Formula & Symmetry & Theory & Unit cell volume [Å³] & Number of atoms in the cell \\
\hline
Cu3Ge & P-6m2 & RPBE & 56.18 & 4 \\